Simulation summary

intermetallic TaNbMo3 in No. 107 was studied in SevenNet-0 (machine-learned potential), where its volume of the unit cell equals 168.1 Å³, its number of atoms in the cell equals 10 and its volume per atom equals 16.81 Å³.
Within EAM (force field), intermetallic TiCoNiAl in No. 47 is found to have a volume of the unit cell of 55.55 Å³ and a number of formula units Z of 1.
palladium boride (PdB) in No. 139 was studied in HSE06 hybrid DFT, where its volume of the unit cell (8 atoms) equals 106.3 Å³.
Within MACE-MPA-0 (machine-learned potential), FeMn in R-3m (remark: not the ground state) is found to have a volume of the unit cell (hexagonal axes) of 63.98 Å³, a number of formula units Z of 3 and a volume per atom of 10.66 Å³.
titanium tantalum niobium antimonide (Ti10TaNbSb4) in No. 121 was studied in DFT (PBEsol), where its volume of the unit cell (32 atoms) equals 550.3 Å³.
Within PET-MAD-S 1.6 (machine-learned potential), intermetallic RhTi4Al5 in No. 123 is found to have a volume of the unit cell (10 atoms) of 155.9 Å³.
PdH2S4O14 in No. 14 was studied in r²SCAN+rVV10, where its volume of the unit cell (42 atoms) equals 504.8 Å³ and its volume per atom equals 12.02 Å³.
Sr16Ge15RuO48 in No. 225 was studied in r²SCANh, where its volume of the unit cell equals 3510 Å³, its number of atoms in the cell equals 320 and its volume per atom equals 10.97 Å³.
Within MS0, TiSi2 in P6422 is found to have a volume of the unit cell (Z = 3) of 126.7 Å³.
ThCr2Si2-type SrCo2Si2 in I4/mmm was studied in r2SCAN meta-GGA, where its volume of the unit cell (10 atoms) equals 165.2 Å³ and its volume per atom equals 16.52 Å³.
Within HSE06+D3, CSe in Pnma is found to have a volume of the unit cell (Z = 4) of 263.4 Å³.
Within DFT (PBEsol), cesium thallium selenide (CsTlSe2) in No. 140 is found to have a volume of the unit cell of 530.5 Å³ and a number of formula units Z of 4.